First-principles data

r2SCAN meta-GGA predicts that Sc2Y (#12) has a maximum spin wave speed c_max of 27 km s⁻¹.